| Compound | Space group | Method | Result |
|---|---|---|---|
| Sc2SeS2 | Fddd | r2SCAN+rVV10 | cell volume 1761 Å³; number of formula units Z 16; volume per atom 22.01 Å³ |
| CdZnS2 | P3m1 | DFT (PBEsol) | cell volume 87.84 Å³; number of formula units Z 1 |